Computed values

| compound | symmetry | system | theory | remark | result | experimental value |
|---|---|---|---|---|---|---|
| SrCa2Se3 | P-3m1 | - | PBEsol | - | Cp (300 K) 146.46 J/(mol K); entropy (298.15 K) 221.76 J/(mol K); directionally averaged long-wavelength refractive index 2.390; optical birefringence (extraordinary minus ordinary) 0.004 | - |
| CrGeSe$_{3}$ | R$\bar{3}$, #148 | - | r²SCAN+rVV10 | - | C$_{V}$,m at 50 K 34.0 J/(mol K); C$_{V}$,m at 100 K 75.5 J/(mol K); C$_{V}$,m at 200 K 107.5 J/(mol K); C$_{V}$,m at 298 K 116.5 J/(mol K); C$_{V}$,m at 600 K 122.5 J/(mol K); C$_{V}$,m at 1000 K 124.0 J/(mol K) | - |
| Ba2TiPtO6 | Fm-3m | - | r2SCAN | - | lowest ω$_{opt}$(Γ) (< 0 if imaginary) 130.9 cm⁻¹; mean linear thermal expansivity at 300 K 8.741 10⁻⁶/K; mean Gruneisen parameter ⟨γ⟩ (300 K) 1.818; Cp (300 K) 205.1 J/(mol K); entropy (298.15 K) 218.0 J/(mol K) | - |
| 6H-perovskite Ba$_{3}$CoSb$_{2}$O$_{9}$ | - | - | r²SCAN+U | - | S$_{vib}$ at 50 K 36 J/(mol K); S$_{vib}$ at 100 K 116 J/(mol K); S$_{vib}$ at 200 K 261 J/(mol K); S$_{vib}$ at 298 K 374 J/(mol K); S$_{vib}$ at 600 K 606 J/(mol K); S$_{vib}$ at 1000 K 790 J/(mol K) | - |
| NaPdNp$_{2}$S$_{4}$ | Cmcm, #63 | - | r2SCAN | - | ΔE$_{hull}$ 56 meV per atom; E$_{coh}$ 4.87 eV/atom; N(E$_{F}$) 0.32 per eV per atom; bare Sommerfeld coefficient 6.00 mJ/(mol K²); volumetric mass density 6.63 g/cm^3; formation energy with SOC -1.626 eV/atom | - |
| W3Mo5 | Im-3m | - | PBEsol+DMFT | - | Sommerfeld constant 11.432 mJ/(mol K²) | - |
| Sr3MgIrO6 | R-3c | - | r2SCAN | - | S$_{vib}$ at 50 K 15 J/(mol K); S$_{vib}$ at 100 K 64 J/(mol K); S$_{vib}$ at 200 K 166 J/(mol K); S$_{vib}$ at 298 K 250 J/(mol K); S$_{vib}$ at 600 K 421 J/(mol K); S$_{vib}$ at 1000 K 558 J/(mol K) | - |
| hcp cobalt metal (Co) | - | - | PBEsol+DMFT | - | Sommerfeld constant 12.84 mJ/(mol K²) | Sommerfeld coefficient 4.73 mJ/(mol K²) (low-temperature specific heat) |
| Ca$_{3}$TaTi$_{2}$O$_{9}$ | P$\bar{3}$m1, #164 | - | PBEsol+DMFT | - | Sommerfeld constant 10.71 mJ/(mol K²) | - |
| Y$_{2}$ZnNiB$_{2}$N$_{2}$ | P$\bar{4}$m2, #115 | - | PBEsol+DMFT | - | Sommerfeld constant 7.120 mJ/(mol K²) | - |
| amorphous Hf$_{0.91}$Zr$_{0.09}$O$_{1.797}$N$_{0.135}$ | - | - | r²SCAN+rVV10 | a learned potential made the glass | vibrational entropy S$_{vib}$ at 300 K 2.44 k_B per atom; ZPVE 67.6 meV per atom | - |
| MnP-type nickel monosilicide (NiSi) | - | - | r²SCAN, harmonic, at constant volume | - | C$_{V}$(298 K) from r2SCAN harmonic phonons 43.2 J/(mol K) | heat capacity 10.9 cal/(mol K) (293 K) |
| Ta$_{2}$TiAlN$_{2}$ | P4/nmm, #129 | - | PBEsol+DMFT | - | Sommerfeld constant 9.192 mJ/(mol K²) | - |
| ZrNbCB | P4/mmm, #123 | - | PBEsol+DMFT | - | Sommerfeld constant 2.268 mJ/(mol K²) | - |
| double perovskite Sr2CdWO6 | P21/c | - | r2SCAN | - | C$_{V}$,m at 50 K 47 J/(mol K); C$_{V}$,m at 100 K 105 J/(mol K); C$_{V}$,m at 200 K 170 J/(mol K); C$_{V}$,m at 298 K 203 J/(mol K); C$_{V}$,m at 600 K 235 J/(mol K); C$_{V}$,m at 1000 K 244 J/(mol K) | - |
| NaC$_{6}$O$_{2}$Br$_{4}$ | P2$_{1}$/c, #14 | - | r²SCAN+rVV10 | - | C$_{V}$,m at 50 K 66 J/(mol K); C$_{V}$,m at 100 K 120 J/(mol K); C$_{V}$,m at 200 K 178 J/(mol K); C$_{V}$,m at 298 K 212 J/(mol K); C$_{V}$,m at 600 K 272 J/(mol K); C$_{V}$,m at 1000 K 300 J/(mol K) | - |
| SrPdCuGa$_{2}$ | I$\bar{4}$m2, #119 | - | r2SCAN | - | ΔE$_{hull}$ 46 meV per atom; E$_{coh}$ 3.61 eV/atom; N(E$_{F}$) 0.39 per eV per atom; bare Sommerfeld coefficient 4.65 mJ/(mol K²); volumetric mass density 6.70 g/cm^3 | - |
| body-centered cubic quicksilver (Hg) | - | - | r2SCAN | - | ΔE$_{hull}$ 0.0 meV per atom; E$_{coh}$ 0.47 eV/atom; N(E$_{F}$) 0.19 per eV per atom; bare Sommerfeld coefficient 0.45 mJ/(mol K²); volumetric mass density 12.33 g/cm^3; formation energy with SOC 0.027 eV/atom | Hg (rhombohedral A10, R-3m): density 14.193 g/cm³ (234 K); Hg (solid, R-3m): cohesive energy 68 kJ/mol, Sommerfeld coefficient 1.82 mJ/(mol K²) (normal state, in magnetic field, low-temperature specific heat) |
| double perovskite BaLaMn$_{2}$O$_{6}$ | - | - | r²SCAN+U | - | ΔE$_{hull}$ 0.0 meV per atom; N(E$_{F}$) 0.09 per eV per atom; bare Sommerfeld coefficient 2.2 mJ/(mol K²); volumetric mass density 6.69 g/cm^3 | - |
| YGeS | I4/mmm, #139 | - | r2SCAN | - | ΔE$_{hull}$ 74 meV per atom; E$_{coh}$ 5.16 eV/atom; N(E$_{F}$) 0.31 per eV per atom; bare Sommerfeld coefficient 2.16 mJ/(mol K²); volumetric mass density 5.11 g/cm^3 | - |
| W$_{2}$MoC$_{3}$ | Cm, #8 | - | PBEsol+DMFT | - | Sommerfeld constant 2.520 mJ/(mol K²) | - |
| NaLa6OsI12 (sodium lanthanum osmium iodide) | R-3, No. 148 | - | r²SCAN+rVV10 | - | C$_{V}$,m at 50 K 310 J/(mol K); C$_{V}$,m at 100 K 432 J/(mol K); C$_{V}$,m at 200 K 480 J/(mol K); C$_{V}$,m at 298 K 490 J/(mol K); C$_{V}$,m at 600 K 496 J/(mol K); C$_{V}$,m at 1000 K 498 J/(mol K) | - |
| Ni$_{2}$Ga$_{2}$Sn | P$\bar{3}$m1, #164 | -1.5% biaxial strain in the (0001) plane | PBEsol+DMFT | - | Sommerfeld constant 3.080 mJ/(mol K²) | - |
| BC$_{2}$V$_{6}$ | R$\bar{3}$, #148 | +0.5% biaxial strain in the (0001) plane | PBEsol+DMFT | - | Sommerfeld constant 24.111 mJ/(mol K²) | - |